DFT results

Task: estimate the r2SCAN with HSE06 band edges result for interstitial Sr in Sr(OH)2 (Pnma) (remark: further charges may be stable).
Answer: zero-phonon line energy E_ZPL for capture of a hole by the defect with charge +1 4.93 eV, reorganisation energy λ for hole capture by a centre of charge +1 1.87 eV, peak emission energy Eem for hole capture at charge +1 (if radiative) 3.05 eV and emission bandwidth at room temperature for hole capture by a center of charge +1 1.04 eV